Calculated properties

C13H12N4O in P21 by r2SCAN+rVV10 → electron effective mass m<sub>n</sub>* (density of states) 8.1 m₀, effective density of states in the conduction band at 300 K 5.8e+20 cm^-3, energy separation to the next conduction band 0.00 eV, effective mass of a hole (m*<sub>h</sub>) 11 m₀, DOS effective mass m*<sub>DOS</sub> (holes) 9.5 m₀, valence-band effective DOS at 300 K 7.4e+20 cm^-3
KNaAgPS<sub>4</sub> in I-4 by r2SCAN meta-GGA → electron effective mass m<sub>n</sub>* (density of states) 1.3 m₀, effective density of states in the conduction band at 300 K 3.8e+19 cm^-3, energy separation to the next conduction band 1.07 eV, effective mass of a hole (m*<sub>h</sub>) 1.4 m₀, DOS effective mass m*<sub>DOS</sub> (holes) 1.3 m₀, valence-band effective DOS at 300 K 3.9e+19 cm^-3
CuAl5S8 in F-43m by r2SCAN meta-GGA → electron effective mass m<sub>n</sub>* (density of states) 1.1 m₀, effective density of states in the conduction band at 300 K 3e+19 cm^-3, energy separation to the next conduction band 0.00 eV, effective mass of a hole (m*<sub>h</sub>) 1.7 m₀, DOS effective mass m*<sub>DOS</sub> (holes) 8.6 m₀, valence-band effective DOS at 300 K 6.3e+20 cm^-3
ordered Rb<sub>0.5</sub>K<sub>0.5</sub>MgBi in P4mm by r2SCAN+rVV10 → electron effective mass m<sub>n</sub>* (density of states) 0.10 m₀, effective density of states in the conduction band at 300 K 8.1e+17 cm^-3, energy separation to the next conduction band 0.51 eV, effective mass of a hole (m*<sub>h</sub>) 0.54 m₀, DOS effective mass m*<sub>DOS</sub> (holes) 2.3 m₀, valence-band effective DOS at 300 K 9e+19 cm^-3
KH<sub>3</sub>F<sub>4</sub> in R-3c by r2SCAN meta-GGA → electron effective mass m<sub>n</sub>* (density of states) 0.59 m₀, effective density of states in the conduction band at 300 K 1.1e+19 cm^-3, energy separation to the next conduction band 3.45 eV, effective mass of a hole (m*<sub>h</sub>) 20 m₀, DOS effective mass m*<sub>DOS</sub> (holes) 25 m₀, valence-band effective DOS at 300 K 3.2e+21 cm^-3
K<sub>2</sub>CoAgH<sub>6</sub> in P-3m1 by r2SCAN meta-GGA → electron effective mass m<sub>n</sub>* (density of states) 1.8 m₀, effective density of states in the conduction band at 300 K 6.3e+19 cm^-3, energy separation to the next conduction band 0.64 eV, effective mass of a hole (m*<sub>h</sub>) 15 m₀, DOS effective mass m*<sub>DOS</sub> (holes) 36 m₀, valence-band effective DOS at 300 K 5.4e+21 cm^-3
Li2LaCeSe4 in P2/m by r2SCAN+rVV10 → electron effective mass m<sub>n</sub>* (density of states) 0.74 m₀, effective density of states in the conduction band at 300 K 1.6e+19 cm^-3, splitting between the lowest CB and the next like-spin CB 0.01 eV, opposite-spin CB edge relative to the overall CB minimum 0.11 eV, DOS effective mass m*<sub>DOS</sub> (holes) 16 m₀, valence-band effective DOS at 300 K 1.6e+21 cm^-3
Sc<sub>2</sub>Te<sub>3</sub> in R-3 by r2SCAN+rVV10 → electron effective mass m<sub>n</sub>* (density of states) 5.8 m₀, effective density of states in the conduction band at 300 K 3.5e+20 cm^-3, energy separation to the next conduction band 0.24 eV, effective mass of a hole (m*<sub>h</sub>) 0.28 m₀, DOS effective mass m*<sub>DOS</sub> (holes) 0.49 m₀, valence-band effective DOS at 300 K 8.5e+18 cm^-3
Na<sub>2</sub>Rh<sub>2</sub>TiO<sub>6</sub> in C2/m by r2SCAN meta-GGA → electron effective mass m<sub>n</sub>* (density of states) 6.0 m₀, effective density of states in the conduction band at 300 K 3.7e+20 cm^-3, energy separation to the next conduction band 0.14 eV, effective mass of a hole (m*<sub>h</sub>) 4.5 m₀, DOS effective mass m*<sub>DOS</sub> (holes) 4.8 m₀, valence-band effective DOS at 300 K 2.6e+20 cm^-3
Rb<sub>3</sub>ErTm<sub>2</sub>Te<sub>6</sub> in C2/m by r2SCAN+rVV10 → electron effective mass m<sub>n</sub>* (density of states) 1.3 m₀, effective density of states in the conduction band at 300 K 3.8e+19 cm^-3, energy separation to the next conduction band 0.30 eV, effective mass of a hole (m*<sub>h</sub>) 0.51 m₀, DOS effective mass m*<sub>DOS</sub> (holes) 1.1 m₀, valence-band effective DOS at 300 K 2.7e+19 cm^-3
ordered KI<sub>0.25</sub>Br<sub>0.75</sub> in Pm-3m by r2SCAN+rVV10 → electron effective mass m<sub>n</sub>* (density of states) 0.37 m₀, effective density of states in the conduction band at 300 K 5.7e+18 cm^-3, energy separation to the next conduction band 0.98 eV, effective mass of a hole (m*<sub>h</sub>) 2.7 m₀, DOS effective mass m*<sub>DOS</sub> (holes) 4.8 m₀, valence-band effective DOS at 300 K 2.7e+20 cm^-3
KCdFeCl<sub>5</sub> in C2/c by r2SCAN+U+rVV10 → electron effective mass m<sub>n</sub>* (density of states) 19 m₀, effective density of states in the conduction band at 300 K 2.1e+21 cm^-3, splitting between the lowest CB and the next like-spin CB 0.00 eV, effective mass of a hole (m*<sub>h</sub>) 26 m₀, DOS effective mass m*<sub>DOS</sub> (holes) 15 m₀, valence-band effective DOS at 300 K 1.5e+21 cm^-3
RbZnPuTe<sub>3</sub> in Cmcm by r2SCAN+rVV10 → electron effective mass m<sub>n</sub>* (density of states) 4.8 m₀, effective density of states in the conduction band at 300 K 2.7e+20 cm^-3, splitting between the lowest CB and the next like-spin CB 0.02 eV, opposite-spin CB edge relative to the overall CB minimum 1.08 eV, effective mass of a hole (m*<sub>h</sub>) 0.49 m₀, DOS effective mass m*<sub>DOS</sub> (holes) 0.44 m₀
Li2PdO2 in Immm by r2SCAN meta-GGA → electron effective mass m<sub>n</sub>* (density of states) 2.1 m₀, effective density of states in the conduction band at 300 K 7.4e+19 cm^-3, energy separation to the next conduction band 3.86 eV, effective mass of a hole (m*<sub>h</sub>) 2.4 m₀, DOS effective mass m*<sub>DOS</sub> (holes) 6.3 m₀, valence-band effective DOS at 300 K 4e+20 cm^-3
Sr<sub>4</sub>OF<sub>6</sub> in P4<sub>2</sub>/nmc by r2SCAN meta-GGA → electron effective mass m<sub>n</sub>* (density of states) 0.56 m₀, effective density of states in the conduction band at 300 K 1e+19 cm^-3, energy separation to the next conduction band 1.04 eV, DOS effective mass m*<sub>DOS</sub> (holes) 42 m₀, valence-band effective DOS at 300 K 6.9e+21 cm^-3, energy separation between the two highest valence bands 0.00 eV
KFe<sub>2</sub>S<sub>3</sub> in Cmcm by r2SCAN meta-GGA → electron effective mass m<sub>n</sub>* (density of states) 13 m₀, effective density of states in the conduction band at 300 K 1.1e+21 cm^-3, splitting between the lowest CB and the next like-spin CB 0.00 eV, effective mass of a hole (m*<sub>h</sub>) 3.7 m₀, DOS effective mass m*<sub>DOS</sub> (holes) 5.5 m₀, valence-band effective DOS at 300 K 3.2e+20 cm^-3